{"compound": "WBe8Sn3Si4P16", "space_group": "I-4", "method": "r²SCAN", "volume of the conventional unit cell [Å³]": 1158, "number of atoms in the cell": 64, "volume per atom [Å³]": 18.10}
{"compound": "Zr3Bi2Sn", "space_group": "Cmcm, no. 63", "method": "HSEsol", "unit-cell volume [Å³]": 575.8, "number of formula units Z": 4}
{"compound": "Os9O10", "space_group": "P-1, no. 2", "method": "r²SCAN", "conventional cell volume (19 atoms) [Å³]": 217.9}
{"compound": "Mg4P2ClI", "space_group": "R-3m, no. 166", "method": "PET-MAD-S 1.6 (machine-learned potential)", "unit cell volume (hexagonal axes) [Å³]": 523.7, "number of formula units Z": 3, "volume per atom [Å³]": 21.82}